Q: What does r²SCAN give for RuGdSr2O6 (space group P21/c)?
A: The unit cell volume (20 atoms) is 279.0 Å³.